Calculated properties

When Ag8In3Y [P3m1] is calculated with r2SCAN meta-GGA, the electric field gradient Vzz at Y is -1.76 ×10²¹ V/m² and the quadrupole asymmetry parameter for yttrium is 0.00.